Q: What does r2SCAN meta-GGA give for WV3O8 in Immm?
A: The cell volume (24 atoms) is 249.1 Å³.

Task: estimate the r2SCAN meta-GGA result for MgPd3Co2 in P-3m1.
Answer: unit cell volume (6 atoms) 84.75 Å³

Task: estimate the DFT (PBEsol) result for beta-copper(I) chloride.
Answer: unit cell volume 74.25 Å³, number of formula units Z 2 and volume per atom 18.56 Å³

Q: What does DFT (PBEsol) give for PbCu3S2Se2 in Fmm2?
A: The unit-cell volume (32 atoms) is 669.6 Å³.

Q: What does DFT (PBEsol) give for In2MnPbTe4 in I-42m?
A: The conventional cell volume is 455.0 Å³ and the number of formula units Z is 2.

Task: estimate the MACE-MPA-0 (machine-learned potential) result for CoNiTe4 in P-3m1.
Answer: conventional cell volume (6 atoms) 140.5 Å³ and volume per atom 23.42 Å³

Q: What does r2SCAN+rVV10 give for CuMg2GaS4 in I-42m?
A: The conventional cell volume (16 atoms) is 326.4 Å³.

Q: What does DFT (PBE) give for ScIrAs in P-62m?
A: The volume of the unit cell is 150.3 Å³, the number of formula units Z is 3 and the volume per atom is 16.70 Å³.

Task: estimate the DFT-LDA result for Ga4N3Sb in P3m1.
Answer: cell volume V (8 atoms) 118.6 Å³

Q: What does DFT (PBEsol) give for Ir8Ge in I4/mmm?
A: The conventional cell volume (18 atoms) is 254.4 Å³.

Task: estimate the MACE-MPA-0 (machine-learned potential) result for CoNiCu in P3m1.
Answer: conventional cell volume 33.77 Å³ and number of formula units Z 1

Task: estimate the DFT-LDA result for Ag2ZnPbTe4 in I-4.
Answer: unit-cell volume (Z = 2) 499.0 Å³ and volume per atom 31.19 Å³

Q: What does HSE03 give for V5RuGe2 in P-4m2?
A: The volume of the unit cell is 104.1 Å³ and the number of atoms in the cell is 8.

Q: What does SevenNet-l3i5 (machine-learned potential) give for Hf2Au3In3 in Amm2?
A: The unit cell volume (16 atoms) is 323.3 Å³.

Q: What does DFT-LDA give for Li2SO4 (lithium sulfate) in I-42d?
A: The volume of the conventional unit cell (28 atoms) is 279.4 Å³ and the volume per atom is 9.980 Å³.

Task: estimate the r2SCAN+U result for CdNi2TeO6 in R3.
Answer: unit-cell volume (hexagonal axes) 339.3 Å³ and number of formula units Z 3

Task: estimate the r2SCAN+D3(BJ) result for Bi2OTe2 in P4/nmm.
Answer: volume of the unit cell (Z = 2) 280.5 Å³

Q: What does r2SCAN meta-GGA give for CsClO4 (cesium perchlorate) in I41/amd?
A: The unit cell volume (Z = 4) is 445.4 Å³.

Task: estimate the PBE+U result for Li3Mn4NiO8 in C2/m.
Answer: cell volume (Z = 2) 308.8 Å³

Task: estimate the rVV10 result for AgGeSeS2 in C2/m.
Answer: conventional cell volume 476.0 Å³ and number of atoms in the cell 20

Task: estimate the r2SCAN meta-GGA result for MoPt8 in I4/mmm.
Answer: unit cell volume 274.5 Å³ and number of formula units Z 2

Q: What does DFT (PBE) give for VCr2P in I-4?
A: The unit cell volume (Z = 8) is 386.9 Å³.

Q: What does r2SCAN+rVV10 give for InTeF in P21/m?
A: The unit cell volume (6 atoms) is 149.5 Å³.

Task: estimate the r2SCAN+D4 result for POF3 (phosphoryl fluoride) in Pnma.
Answer: conventional cell volume 311.4 Å³, number of formula units Z 4 and volume per atom 15.57 Å³